Ba3PtSe2 (Immm) by r2SCAN+rVV10 -> vibrational contribution to the entropy at 50 K 57.6 J/(mol K), vibrational contribution to the entropy at 100 K 135.6 J/(mol K), vibrational contribution to the entropy at 200 K 231.0 J/(mol K), vibrational contribution to the entropy at 298 K 289.2 J/(mol K), vibrational contribution to the entropy at 600 K 393.0 J/(mol K), vibrational contribution to the entropy at 1000 K 469.2 J/(mol K)
monoclinic Zr(AsO4)F (C2/m) by r²SCAN -> vibrational contribution to the entropy at 50 K 7.0 J/(mol K), vibrational contribution to the entropy at 100 K 30.8 J/(mol K), vibrational contribution to the entropy at 200 K 85.4 J/(mol K), vibrational contribution to the entropy at 298 K 132.3 J/(mol K), vibrational contribution to the entropy at 600 K 233.8 J/(mol K), vibrational contribution to the entropy at 1000 K 317.1 J/(mol K)
monoclinic CuMgAs2O7 (P2_1/c) by r²SCAN -> vibrational contribution to the entropy at 50 K 13 J/(mol K), vibrational contribution to the entropy at 100 K 52 J/(mol K), vibrational contribution to the entropy at 200 K 136 J/(mol K), vibrational contribution to the entropy at 298 K 207 J/(mol K), vibrational contribution to the entropy at 600 K 365 J/(mol K), vibrational contribution to the entropy at 1000 K 496 J/(mol K)
orthorhombic Rb2Pt3S4 (Fmmm) by r2SCAN+rVV10 -> vibrational contribution to the entropy at 50 K 62.1 J/(mol K), vibrational contribution to the entropy at 100 K 138.6 J/(mol K), vibrational contribution to the entropy at 200 K 253.8 J/(mol K), vibrational contribution to the entropy at 298 K 333.9 J/(mol K), vibrational contribution to the entropy at 600 K 484.2 J/(mol K), vibrational contribution to the entropy at 1000 K 596.7 J/(mol K)